DFT results

Mo2Mn3Ni (P63/mmc); r2SCAN meta-GGA; net moment 0.00 μB/atom
V5Mo4Au (P4/mmm); r2SCAN meta-GGA; net moment 0.20 μB/atom
Co2Cu3 (R-3m); PBEsol+SOC; net moment 0.63 μB/atom
ScWMn4 (F-43m); r2SCAN meta-GGA; net moment 0.00 μB/atom
cubic CsEuCl3; r2SCAN+rVV10; net moment 1.40 μB/atom
Sc3RhAl3Sn2, (10-10) film, about 12 Å thick (on the ordered crystal's own axes), with Er for the outermost Sc; DFT (PBEsol); net moment 0.28 μB/atom
Ni3Ag (Pm-3m); r2SCAN+SOC; net moment 0.43 μB/atom
IrNi5 (P-62m), +1.5% biaxial strain in the (0001) plane, other dimensions held; r2SCAN meta-GGA; net moment 0.79 μB/atom
Co3Ga (Fm-3m); DFT (PBEsol); net moment 1.04 μB/atom
LuMnF7 (P21/m); r2SCAN+U; net moment 0.00 μB/atom
Sb2Se2S (R-3m); r2SCAN+D4; net moment 0.00 μB/atom
V7Se8 (P-3m1); r2SCAN+D4 (remark: the magnetic order is undecided); net moment 0.18 μB/atom
NiHfF6 (R-3); r2SCAN+U; net moment 0.00 μB/atom
KSrNpBr6 (P-31c); r2SCAN+U; net moment 0.44 μB/atom
ScPdGa (Pnma); r2SCAN meta-GGA; net moment 0.00 μB/atom
gillespite-type SrCrSi4O10; r2SCAN+U; net moment 0.00 μB/atom
GdBi3O6 (Ia-3); r2SCAN meta-GGA (remark: the magnetic order is undecided); net moment 0.70 μB/atom
ScPt2Co (P4/mmm); PBEsol+SOC; net moment 0.39 μB/atom
CuFeV4O12 (C2); r2SCAN+U; net moment 0.00 μB/atom
Tl2NiCl5 (P4/mmm); r2SCAN+U+rVV10; net moment 0.00 μB/atom
Eu3Fe5O12 (Ia-3d); B3LYP; net moment 0.65 μB/atom; vs measured: saturation moment per atom 0.139 μB (garnet, 0 K)
YCrUO6 (P-31c); r2SCAN+U; net moment 0.00 μB/atom
Rb2Ce3O6 (C2/m); r2SCAN+U; net moment 0.18 μB/atom
EuYSi4N7 (P63mc); r2SCAN meta-GGA; net moment 0.54 μB/atom